DFT results

[r²SCAN] ScSi (space group I41/amd): surface energy of the most stable facet and termination = 1.22 J m-2, work function Φ for the most stable facet and termination = 2.56 eV